Calculated properties

According to r2SCAN+D3(BJ), HfTiS₂Se₂ (space group #12) has a cell volume V of 263.6 Å³, a number of formula units Z of 2 and a volume per atom of 21.96 Å³.
At the r2SCAN+rVV10 level, Ga₃Se₄ (space group #2) shows a unit cell volume of 1043 Å³ and a number of atoms in the cell of 42.
According to MACE-MPA-0 (machine-learned potential), zinc-blende gallium antimonide has a unit cell volume of 238.7 Å³, a number of atoms in the cell of 8 and a volume per atom of 29.84 Å³.
At the DFT (PBEsol) level, ZnS (zinc sulfide) (space group #156) shows a unit cell volume of 307.5 Å³ and a number of formula units Z of 8.
At the r2SCAN meta-GGA level, SrCd₂O₃ (space group #65) shows a volume of the unit cell of 193.7 Å³ and a number of formula units Z of 2.
At the LAK level, PbB2HfSe6 (space group R-3) shows a cell volume (hexagonal axes, 30 atoms) of 787.2 Å³.
According to DFT-LDA, ZrCd₃ (space group #221) has a volume of the conventional unit cell of 78.34 Å³, a number of formula units Z of 1 and a volume per atom of 19.58 Å³.
According to GFN1-xTB (tight binding), lonsdaleite-type tin has a cell volume (4 atoms) of 138.1 Å³.